Calculated properties

- Y4AsP2 (space group C2/c, #15): r2SCAN meta-GGA volume of the unit cell (Z = 4) 724.9 Å³
- RbBiO2 (space group C2/c): r2SCAN+D3(BJ) volume of the unit cell 330.5 Å³, number of formula units Z 4
- Ag2Cr3Hf4Si3O24 (space group Pnc2): r2SCAN meta-GGA volume of the unit cell 1103 Å³, number of formula units Z 2
- Ti2HfCN2 (space group Imm2, #44): DFT (PBEsol) volume of the unit cell 123.6 Å³, number of atoms in the cell 12, volume per atom 10.30 Å³
- PuAu2Si2 (space group I4/mmm): r2SCAN meta-GGA volume of the unit cell (10 atoms) 187.0 Å³, volume per atom 18.70 Å³
- intermetallic YPd2Ga (space group Pnma, #62): r2SCAN meta-GGA volume of the unit cell 291.5 Å³, number of formula units Z 4
- intermetallic Rh2PtNiAl4 (space group R-3m, #166): DFT-LDA volume of the unit cell (hexagonal axes) 309.5 Å³, number of atoms in the cell 24
- CaPbGeBr6 (space group P-31c, #163): r2SCAN+rVV10 volume of the unit cell (Z = 2) 585.0 Å³, volume per atom 32.50 Å³
- Sc3AsS2 (space group P-3m1, #164): r2SCAN+SOC volume of the unit cell 111.7 Å³, number of atoms in the cell 6
- ZGP (space group R3m, #160): r2SCAN meta-GGA volume of the unit cell (hexagonal axes) 240.7 Å³, number of formula units Z 3
- In2C3N6 (space group R32): PET-MAD-S 1.6 (machine-learned potential) volume of the unit cell (hexagonal axes, Z = 3) 472.8 Å³, volume per atom 14.33 Å³
- Sr2ZrTiN4 (strontium zirconium titanium nitride) (space group P4mm, #99): r2SCAN meta-GGA volume of the unit cell 126.2 Å³, number of formula units Z 1
- intermetallic Mg4Zr4CuPd7 (space group Cm, #8): DFT (PBEsol) volume of the unit cell 556.2 Å³, number of atoms in the cell 32
- zincblende magnesium sulphide: r2SCAN+rVV10 volume of the unit cell 179.3 Å³, number of atoms in the cell 8, volume per atom 22.41 Å³
- RbHTeO3 (space group P-1, #2): r2SCAN meta-GGA volume of the unit cell 205.6 Å³, number of formula units Z 2
- SnSi4GeC4 (space group Cm, #8): N12 volume of the unit cell 252.1 Å³, number of atoms in the cell 20